DFT results

[HSE06 + SOC] SrMgSi in Pnma, No. 62: S (undoped, τ ∝ 1/DOS, 300 K) = -246 μV K⁻¹, S (undoped, τ ∝ 1/DOS, 600 K) = -217 μV K⁻¹, S (undoped, τ ∝ 1/DOS, 900 K) = -139 μV K⁻¹
[r²SCAN + SOC] Cu3AsSe2S2 in Fmm2, No. 42 (remark: The undoped crystal's own electrons and holes change the coefficient by 10 μV/K or more up to 10²¹ per cm³ at 300 K, up to 10²¹ at 600 K and up to 10²¹ at 900 K, and the second set's often at heavier doping and lower temperature too. Those values hang on the overlap, and on giving electrons and holes the same relaxation time. r2SCAN can close a real gap): S (undoped, τ ∝ 1/DOS, 300 K) = 7 μV K⁻¹, S (undoped, τ ∝ 1/DOS, 600 K) = 10 μV K⁻¹, S (undoped, τ ∝ 1/DOS, 900 K) = 11 μV K⁻¹
[r²SCAN + SOC] WN2 (tungsten dinitride) in Fd-3m, No. 227 (remark: The undoped crystal's own electrons and holes change the coefficient by 10 μV/K or more up to 10¹⁸ per cm³ at 900 K, and the second set's often at heavier doping and lower temperature too. Those values hang on the gap, and on giving electrons and holes the same relaxation time. r2SCAN usually makes a gap too narrow. HSE06 gives these bands a gap of 1.36 eV): S (undoped, τ ∝ 1/DOS, 600 K) = -722 μV K⁻¹, S (undoped, τ ∝ 1/DOS, 900 K) = -479 μV K⁻¹
[HSE06 + SOC] Ba3Si2As4 in C2/c, No. 15: S (undoped, τ ∝ 1/DOS, 900 K) = -731 μV K⁻¹
[HSE06 + SOC] TaO2 (tantalum dioxide) in I41/a, No. 88: S (undoped, τ ∝ 1/DOS, 600 K) = -889 μV K⁻¹, S (undoped, τ ∝ 1/DOS, 900 K) = -606 μV K⁻¹
[HSE06 + SOC] ZrTi2Ni9 in R-3m: S (undoped, τ ∝ 1/DOS, 300 K) = 52 μV K⁻¹, S (undoped, τ ∝ 1/DOS, 600 K) = 108 μV K⁻¹, S (undoped, τ ∝ 1/DOS, 900 K) = 113 μV K⁻¹
[HSE06 + SOC] YSe2 in P21/c: S (undoped, τ ∝ 1/DOS, 300 K) = -541 μV K⁻¹, S (undoped, τ ∝ 1/DOS, 600 K) = -230 μV K⁻¹, S (undoped, τ ∝ 1/DOS, 900 K) = -130 μV K⁻¹
[r²SCAN + SOC] Ca4Sb2Te in I-42d: S (undoped, τ ∝ 1/DOS, 900 K) = 742 μV K⁻¹
[HSE06 + SOC] antifluorite dimagnesium carbide: S (undoped, τ ∝ 1/DOS, 900 K) = -773 μV K⁻¹
[DFT-HSE06] Dy2CdGe2 in P4/mbm, No. 127: S (undoped, τ ∝ 1/DOS, 300 K) = 0 μV K⁻¹, S (undoped, τ ∝ 1/DOS, 600 K) = -1 μV K⁻¹, S (undoped, τ ∝ 1/DOS, 900 K) = 0 μV K⁻¹
[HSE06 + SOC] anti-K2NiF4-type Ba4As2O: S (undoped, τ ∝ 1/DOS, 600 K) = -583 μV K⁻¹, S (undoped, τ ∝ 1/DOS, 900 K) = -509 μV K⁻¹
[DFT-HSE06] DyAuPb in F-43m, No. 216: S (undoped, τ ∝ 1/DOS, 300 K) = -40 μV K⁻¹, S (undoped, τ ∝ 1/DOS, 600 K) = -26 μV K⁻¹, S (undoped, τ ∝ 1/DOS, 900 K) = -15 μV K⁻¹
[HSE06 + SOC] Ga3PTe3 in Cm, No. 8: S (undoped, τ ∝ 1/DOS, 300 K) = -613 μV K⁻¹, S (undoped, τ ∝ 1/DOS, 600 K) = -308 μV K⁻¹, S (undoped, τ ∝ 1/DOS, 900 K) = -207 μV K⁻¹
[HSE06 + SOC] AgGaTeSe in I212121, No. 24: S (undoped, τ ∝ 1/DOS, 600 K) = -988 μV K⁻¹, S (undoped, τ ∝ 1/DOS, 900 K) = -663 μV K⁻¹
[HSE06 + SOC] SrGa2P2 in R-3m, No. 166: S (undoped, τ ∝ 1/DOS, 300 K) = 898 μV K⁻¹, S (undoped, τ ∝ 1/DOS, 600 K) = 457 μV K⁻¹, S (undoped, τ ∝ 1/DOS, 900 K) = 310 μV K⁻¹
[r²SCAN + SOC] CuNb3O8 in P21/c (remark: The undoped crystal's own electrons and holes change the coefficient by 10 μV/K or more up to 10¹⁹ per cm³ at 600 K and up to 10²⁰ at 900 K, and the second set's often at heavier doping and lower temperature too. Those values, of which some even have their sign reversed, hang on the gap, and on giving electrons and holes the same relaxation time. r2SCAN usually makes a gap too narrow. HSE06 gives these bands a gap of 1.76 eV; The holes are so heavy that they may hop rather than move in bands, which the calculation assumes): S (undoped, τ ∝ 1/DOS, 600 K) = -339 μV K⁻¹, S (undoped, τ ∝ 1/DOS, 900 K) = -266 μV K⁻¹